MgV2F6 in C2/m, No. 12 by rVV10 (remark: not the ground state) => cell volume 225.2 Å³, number of formula units Z 2, volume per atom 12.51 Å³
MgCuAl2 in Cmcm, No. 63 by GGA-PBE => cell volume 266.7 Å³, number of formula units Z 4
Li4VH4 in I4/m by GGA-PBEsol (remark: not the ground state) => cell volume (Z = 2) 165.6 Å³
FeRuPt in I4mm, No. 107 by r2SCAN meta-GGA (remark: not the ground state; doubtful) => cell volume (Z = 2) 82.41 Å³